Crystal, Symmetry, Method, Conventional cell volume [Å³], Number of formula units Z, Volume per atom [Å³]
trigonal Li2BaCaP2, P-3m1, HSE, 131.6, 1, 21.94